{"compound": "HfSTe", "space_group": "P3m1, no. 156", "method": "rev-vdW-DF2", "unit cell volume [Å³]": 78.70, "number of formula units Z": 1}
{"compound": "CaCu5", "space_group": "P6/mmm, no. 191", "method": "DFT (LDA)", "unit cell volume [Å³]": 82.89, "number of formula units Z": 1}
{"compound": "PbSrHf2O6", "space_group": "Fm-3m", "method": "SevenNet-0 (machine-learned potential)", "unit-cell volume (40 atoms) [Å³]": 571.1}
{"compound": "GaAlAs2", "space_group": "F-43m, no. 216", "method": "DFT-PBEsol", "unit-cell volume [Å³]": 1461, "number of atoms in the cell": 64}
{"compound": "Ga2InB3N6", "space_group": "P-62m, no. 189", "method": "rev-vdW-DF2", "remark": "doubtful: it relaxed to a cell whose proportions differ from the given one's by over 8%", "cell volume [Å³]": 161.9, "number of formula units Z": 1, "volume per atom [Å³]": 13.49}
{"compound": "CaTiF6", "space_group": "R-3m, no. 166", "method": "DFT-HSE06", "unit cell volume (hexagonal axes, Z = 3) [Å³]": 295.3}
{"compound": "Cs2PdBr4", "space_group": "I4/mmm", "method": "DFT-HSE06", "unit cell volume (Z = 2) [Å³]": 621.0, "volume per atom [Å³]": 44.36}
{"compound": "Co6PtPd", "space_group": "P4/mmm, no. 123", "method": "EAM (force field)", "unit cell volume [Å³]": 96.52, "number of formula units Z": 1}
{"compound": "UAs", "space_group": "Pm-3m, no. 221", "method": "SevenNet-l3i5 (machine-learned potential)", "unit-cell volume [Å³]": 43.29, "number of formula units Z": 1}
{"compound": "MoMnSi", "space_group": "Pnma", "method": "DFT-r2SCAN", "volume of the unit cell [Å³]": 162.6, "number of atoms in the cell": 12}
{"compound": "Pb2TeSe", "space_group": "P4/nmm, no. 129", "method": "SevenNet-l3i5 (machine-learned potential)", "unit cell volume (8 atoms) [Å³]": 262.5}
{"compound": "3C-Ag", "method": "DFT-PBEsol", "unit cell volume [Å³]": 66.46, "number of atoms in the cell": 4}
{"compound": "MoRuHg", "space_group": "I4mm", "method": "PET-OMAD-S (machine-learned potential)", "volume of the conventional unit cell [Å³]": 97.05, "number of atoms in the cell": 6}
{"compound": "Cu2GaAlS4", "space_group": "Ama2, no. 40", "method": "MACE-MPA-0 (machine-learned potential)", "volume of the conventional unit cell [Å³]": 612.7, "number of formula units Z": 4}
{"compound": "omega-phase Zr", "method": "AM05", "conventional cell volume (3 atoms) [Å³]": 66.79}
{"compound": "La8Se7", "space_group": "Fm-3m, no. 225", "method": "DFT-r2SCAN", "cell volume V [Å³]": 1803, "number of atoms in the cell": 60}
{"compound": "TaSiCSn", "space_group": "Pmm2, no. 25", "method": "DFT-PBE", "cell volume [Å³]": 68.80, "number of atoms in the cell": 4}
{"compound": "Y2Ag3Cd3", "space_group": "R3m, no. 160", "method": "DFT-r2SCAN", "unit-cell volume (hexagonal axes, Z = 3) [Å³]": 510.7}
{"compound": "CaRhSn2", "space_group": "Cmcm", "method": "DFT-r2SCAN", "cell volume (Z = 4) [Å³]": 355.4}
{"compound": "Mg4InPSe4", "space_group": "Pmn21, no. 31", "method": "r2SCAN+rVV10", "volume of the unit cell [Å³]": 1712, "number of atoms in the cell": 80}
{"compound": "WC-type TaN", "method": "DFT-PBE", "cell volume V [Å³]": 21.89, "number of atoms in the cell": 2, "volume per atom [Å³]": 10.94}
{"compound": "RuGe2", "space_group": "I4/mcm", "method": "DFT-r2SCAN", "unit cell volume (Z = 4) [Å³]": 186.2}
{"compound": "Tl2Ra2O5", "space_group": "Pbam, no. 55", "method": "DFT-r2SCAN", "cell volume V [Å³]": 328.7, "number of atoms in the cell": 18}
{"compound": "La2Pd6Sn", "space_group": "P-3m1, no. 164", "method": "PET-OMAD-S (machine-learned potential)", "unit cell volume (9 atoms) [Å³]": 175.6}